First-principles data

- Ga4Y2Sr6O15 (C2, #5): r²SCAN ΔE_hull 0.0 meV per atom, cohesive energy 5.60 eV atom⁻¹, mass density 5.05 g/cc